At the DFT-r2SCAN level, V_S^0 in graţianite (Bi2MnS4) (Wyckoff 4i, x = 0.17, y = 0, z = 0.68, sulfur-rich growth) shows an unrelaxed defect formation energy of 2.44 eV and a change in net magnetic moment of 0.0 μB.